DFT results

Sr₂IrAgAl₄ (space group Amm2, No. 38) by r²SCAN → theoretical band gap 0.00 eV